Task: estimate the LDA result for CaNi3ZnAl (space group P2/m).
Answer: density of states within about 0.2 eV of the Fermi level 0.546 states/eV per atom

Task: estimate the HSE06 result for Fe4Ni5 (space group I4/mmm) (remark: doubtful: it relaxed to a cell whose proportions differ from the given one's by over 8%).
Answer: density of states within about 0.2 eV of the Fermi level 0.245 states/eV per atom, spin polarisation near the Fermi level -7.89 % and largest spin moment on one atom 3.430 μB

Task: estimate the PBEsol+SOC result for tetragonal U₂Ir₂Sn (1 0 0) (space group P4/mbm) (film thickness 11.4 Å) (remark: doubtful).
Answer: density of states within about 0.2 eV of the Fermi level 2.125 states/eV per atom, largest spin moment on one atom 1.732 μB and largest orbital moment on one atom, in size 2.236 μB

Q: What does LDA give for BiIn3S2Te4 (space group R3m) (on the lattice of BiSc3S2Te4)?
A: The density of states within about 0.2 eV of the Fermi level is 0.226 states/eV per atom.

Q: What does PBEsol give for Ga4N2PAs (space group R3m) (on the lattice of Al4N2PAs)?
A: The density of states within about 0.2 eV of the Fermi level is 0.111 states/eV per atom.

Q: What does r²SCAN give for monoclinic TiMnAu₆ (space group C2/m)?
A: The density of states within about 0.2 eV of the Fermi level is 0.449 states/eV per atom, the spin polarisation near the Fermi level is 0.11 %, the shear modulus (Hill average) is 38.14 GPa, the Young's modulus (Hill average) is 105.5 GPa, the largest spin moment on one atom is 4.439 μB and the Poisson's ratio (Hill average) is 0.384.

Task: estimate the LDA result for rhombohedral Sb₂AsTe (space group R3̄m) (constrained to the Bi₂AsTe lattice) (remark: doubtful).
Answer: density of states within about 0.2 eV of the Fermi level 0.650 states/eV per atom and mean Fermi velocity 9.194 10⁵ m/s

Q: What does PBEsol give for tetragonal Ni₂Cu (0 0 1) (space group I4₁/amd) (film thickness 15.7 Å)?
A: The density of states within about 0.2 eV of the Fermi level is 1.256 states/eV per atom and the largest spin moment on one atom is 0.594 μB.

Q: What does LDA give for orthorhombic YNiGe₃ (1 0 0) (space group Cmmm) (film thickness 8.1 Å)?
A: The density of states within about 0.2 eV of the Fermi level is 0.505 states/eV per atom.

Task: estimate the PBEsol result for PtRh2 (space group I4/mmm).
Answer: density of states within about 0.2 eV of the Fermi level 1.595 states/eV per atom, mean Fermi velocity 4.231 10⁵ m/s, shear modulus (Hill average) 144.0 GPa, Young's modulus (Hill average) 371.2 GPa, elastic constant C11 502.4 GPa and elastic constant C12 161.0 GPa

Q: What does HSE06 give for BaSrCuAs2 (space group Cmc21) (remark: doubtful: this method may have relaxed the cell to another structure than the given one)?
A: The density of states within about 0.2 eV of the Fermi level is 0.512 states/eV per atom.

Q: What does LDA give for rhombohedral La₂MnFeO₆ (space group R3̄)?
A: The density of states within about 0.2 eV of the Fermi level is 0.328 states/eV per atom, the spin polarisation near the Fermi level is -99.59 % and the largest spin moment on one atom is 3.575 μB.